r2SCAN run on Sc2PdAl3 [R-3m] finished: resistivity times mean free path along worst axis = 13.2 ×10⁻¹⁶ Ω m²
r2SCAN run on Ti3C [Immm] finished: resistivity times mean free path along worst axis = 15.4 ×10⁻¹⁶ Ω m²
r2SCAN run on WMo3Cr4 [Pmmm] finished: resistivity times mean free path along worst axis = 9.50 ×10⁻¹⁶ Ω m², spin polarisation of current = -23 %
r2SCAN run on Pt2AgZn6 [C2/m] finished: resistivity times mean free path along worst axis = 12.2 ×10⁻¹⁶ Ω m²